DFT results

Crystal, Symmetry, System, Theory, Remark, Result
Ba4Zr3O10, "I4/mmm, #139", -, DFT-HSE06, -, calculated band gap 4.69 eV
hafnium tungstate, "P2_13, #198", "N-for-O substitution, site 12b at 0.04 0.81 0.82", r2SCAN with HSE06 band edges, -, emission width at 300 K (electron capture at charge 0) 0.65 eV
Hf3Ru2Cu, "P4/mmm, #123", -, DFT-r2SCAN, -, bulk modulus 180 GPa
LaTiPt2Zn, "I-4m2, #119", -, DFT-HSE06, -, formation energy -0.94 eV/atom
lithium tetrathiophosphate, "I-42m, #121", -, DFT-r2SCAN, -, calculated band gap 3.31 eV
Sr(111)/W-terminated WC(0001) interface, -, -, r2SCAN+rVV10, -, work of separation 1.97 J/m²; work of adhesion (at most twice the metal's surface energy) 0.86 J/m²; contact angle 0 degrees; spacing 3.00 Å
ScMg3Cu8, R3m, -, DFT-r2SCAN, -, volume 14.2 Å³/atom
BaPtGa4, "Cmcm, #63", -, DFT-r2SCAN, -, resistivity times mean free path along worst axis 30.4 ×10⁻¹⁶ Ω m²
Ti2Sn3Si, "Pmma, #51", -, DFT-r2SCAN, -, net magnetic moment 0.00 μB/atom
dibarium silicate, "P2_1/m, #11", -, DFT-HSE06, doubtful, hole mass (harmonic mean over directions) 4.266 m_e
Bi3(Se2O5)(SeO3)3F, "P2_1, #4", -, DFT-r2SCAN, -, elastic constant (C11) 69.0 GPa; elastic constant (C12) 19.2 GPa; elastic constant (C13) 20.6 GPa; elastic constant (C22) 56.7 GPa; elastic constant (C23) 15.5 GPa; elastic constant (C33) 45.5 GPa
CaCu4P2, "P4_2/mnm, #136", -, DFT-r2SCAN, -, volume 14.2 Å³/atom